Simulation summary

With r2SCAN meta-GGA, we obtain for a neutral O vacancy in KBa7Hf4Ta4O24 (space group P-43m) a net moment change per monovacancy (ΔM_vac) of 0.00 Bohr magnetons.

With PET-MAD-S 1.6 (machine-learned potential), we obtain for monoclinic Al5As2P3 (space group C2) a lowest optical-branch frequency at the BZ center (negative for an imaginary mode) of 132.0 1/cm.

Calculations on orthorhombic Se2SnSr (space group Pmc21) with r²SCAN+rVV10 yield an electric field gradient (EFG) Vzz at strontium nuclei of 3.69 ×10²¹ V/m², an asymmetry parameter of the electric field gradient at Sr of 0.24, a size of the Sr NMR quadrupolar coupling CQ of 27.2 MHz, a max. NQR freq. (Sr) of 4.51 MHz, an electric field gradient (EFG) Vzz at tin nuclei of -18.1 ×10²¹ V/m² and an asymmetry parameter of the electric field gradient at Sn of 0.12.

Calculations on rhombohedral Cd8OTe31Zn24 (space group R3m) with r2SCAN meta-GGA yield a mass per unit volume of 5.68 g/cm3, a decomposition energy (negative if stable) of 39 meV atom⁻¹ and an E_coh of 2.39 eV/atom.

Calculations on triclinic C15H18Cl2O3 (space group P-1) with HSE06 hybrid DFT yield a computed minimum vertical gap between the valence and conduction bands of 5.20 eV and a computed band gap with SOC of 5.17 eV.

With r²SCAN+rVV10, we obtain for monoclinic AgCaErTe3 (space group P21/m) (remark: 4f levels left out) a distance to the convex hull of 5 meV atom⁻¹, a mass per unit volume of 6.61 g/cm3 and a formation enthalpy with spin-orbit coupling of -1.332 eV/atom.

With r2SCAN meta-GGA, we obtain for YPtSb (space group Pnma) a Pt–Sb nearest-neighbor distance of 2.67 Å and an Y–Pt nearest-neighbor distance of 3.03 Å.

With HSE06 hybrid DFT, we obtain for the Zn–F complex (Zn_Ga–F_N) in wurtzite GaN an association energy (EF at the VBM, positive = bound) of 1.20 eV, an association energy (EF at midgap, positive = bound) of 1.54 eV, an association energy (EF at the CBM, positive = bound) of 0.60 eV and an association energy (neutral pair from neutral constituents, positive = bound) of 3.37 eV.

Calculations on orthorhombic As2KMg3PZn (space group Pmm2) with r2SCAN meta-GGA (remark: doubtful) yield an electron effective mass of 0.25 m_0.

With r²SCAN+rVV10 shifted to the HSE06 gap, we obtain for trigonal AlGeSe3 (space group P-31m) a computed absorption edge offset above Eg of 0.46 eV, a threshold energy for direct absorption of 10 per micrometer of 2.82 eV, a direct contribution to the absorption coefficient at 589 nm of 0.00 per μm and an ideal solar cell efficiency η (thickness L = 0.5 μm, direct absorption) of 9.2 %.

With r²SCAN+rVV10, we obtain for rhombohedral GeSb2Te4 (space group R3m) a Ge–Te nearest-neighbor distance of 2.82 Å and a Sb–Te nearest-neighbor distance of 2.98 Å.

With r2SCAN meta-GGA, we obtain for monoclinic Au2Ba2Sr3 (space group C2/m) an electronic DOS at the Fermi energy of 0.71 per eV per atom.